Simulation summary

* YVO4 [I41/amd], holes: HSE06 with spin–orbit coupling Seebeck coefficient at 600 K (doping 1e+18 per cm³) 811 μV/K, Seebeck coefficient at 600 K (doping 1e+19 per cm³) 613 μV/K, Seebeck coefficient at 600 K (doping 1e+20 per cm³) 415 μV/K, Seebeck coefficient at 600 K (doping 1e+21 per cm³) 228 μV/K
* Bi2O2Se (101)/Ba2PbO4 (001): r2SCAN+rVV10 work of separation 0.75 J/m², shortest distance across 2.29 Å, interface dipole 1.50 eV
* LiGaO2 [Pna21]: r²SCAN electron mass (along c) 0.41 m_e, electron mass (along a) 0.42 m_e, electron mass (along b) 0.45 m_e
* Sr4Pt3Ag [Pmm2]: r²SCAN formation energy -0.75 eV per atom